Computed values

Ca<sub>Ni</sub> in gamma-nickel orthosilicate (site fraction 1/16) was studied in revPBE0, where its theoretical widest gap near the Fermi level equals 5.396 eV, its theoretical gap between filled and empty levels equals 5.396 eV, its net spin moment of the cell equals 30 μB and its largest spin moment on one atom equals 1.754 μB. stannite Cu2CdSiTe4 [I-42m] was studied in PBEsol+D3, where its theoretical widest gap near the Fermi level equals 0.291 eV and its theoretical gap between filled and empty levels equals 0.291 eV.